r2SCAN run on ZnP4 (P41212) finished: percentage change in lattice constant a for a volume change of 1% = 0.34, per cent change in c-axis length for a unit-cell volume change of 1 per cent = 0.31
r2SCAN run on PbZrO3 (lead zirconium oxide) (Amm2) finished: percentage change in lattice constant a for a volume change of 1% = 0.27, percentage b-axis strain at 1% volumetric strain = 0.25, per cent change in c-axis length for a unit-cell volume change of 1 per cent = 0.48
r2SCAN run on La-Au-Sn compound LaAuSn (P6_3mc) finished: percentage change in lattice constant a for a volume change of 1% = 0.11, per cent change in c-axis length for a unit-cell volume change of 1 per cent = 0.79